Simulation summary

At the r2SCAN meta-GGA level, the lanthanum gold germanide La$_{3}$Au$_{4}$Ge$_{2}$ [C2/m] shows a mean atomic volume of 24.1 Å^3/atom.
At the r2SCAN meta-GGA level, SnGe$_{3}$C$_{4}$ [Amm2] shows a mean atomic volume of 13.6 Å^3/atom.